Crystal	Symmetry	Theory	Remark	Result
β-TeO$_{3}$	-	HSE06 hybrid DFT	-	conventional cell volume (hexagonal axes) 276.9 Å³; number of formula units Z 6
MgCo2O3	Immm	PET-OMat-S (machine-learned potential)	not the ground state	volume of the unit cell (12 atoms) 117.4 Å³
tetragonal CuAlO$_{2}$	I$\bar{4}$2d	SevenNet-0 (machine-learned potential)	-	volume of the conventional unit cell (Z = 4) 182.7 Å³
W2Nb	Cmmm	PET-OMat-S (machine-learned potential)	-	volume of the conventional unit cell (Z = 4) 201.4 Å³; volume per atom 16.79 Å³